Computed values

TiCrCuO4 (space group Cm, monoclinic)
functional: r2SCAN+U
calculated band gap: 1.5 eV